r²SCAN + spin-orbit coupling predicts that monoclinic InGa2AlSe6 (C2/c, monoclinic) has a r2SCAN gap with SOC of 0.72 eV.